Calculated properties

ScPtGe (#186) | r2SCAN | Sc-3d N(E$_F$) per eV per Sc atom 0.64 | Pt-5d N(E$_F$) per eV per Pt atom 0.32 | Ge-4s N(E$_F$) per eV per Ge atom 0.018 | Ge-4p N(E$_F$) per eV per Ge atom 0.45
Ag2GeS3 (Cmc21), S on Ge's site | r²SCAN with HSE06 band edges (remark: further charges may be stable) | no-phonon line energy for hole trapping by the defect in charge state -1 1.06 eV | reorganisation energy λ for hole capture by a centre of charge -1 0.21 eV | average phonon energy for hole capture in charge state -1 26 meV | lower bound on the electron–phonon coupling strength (Huang–Rhys S) for hole capture at defect charge -1 7.9 | classical nonradiative hole-trapping barrier (defect charge -1 before capture) 0.86 eV | PL peak position for radiative hole capture by the -1 charge state 0.85 eV
TiV$_2$Mo (#225) | BEEF-vdW | near-Fermi-level density of states (DOS, window half-width ≈ 0.2 eV) 1.832 states/eV per atom | ⟨v$_F$⟩ 3.441 10⁵ m/s
Ti$_5$Sb (#189) | r2SCAN | average QTAIM atomic volume of Ti 15.7 Å³ | average QTAIM atomic volume of Sb 27.8 Å³